Simulation summary

Crystal	Symmetry	Case	Theory	S at carrier concentration 1e+18 cm⁻³ and T = 300 K [uV/K]	S at carrier concentration 1e+19 cm⁻³ and T = 300 K [uV/K]	S at carrier concentration 1e+20 cm⁻³ and T = 300 K [uV/K]	S at carrier concentration 1e+21 cm⁻³ and T = 300 K [uV/K]
ZrCoP	Pnma	holes in the valence band	HSE06+SOC	-19	-18	-8	55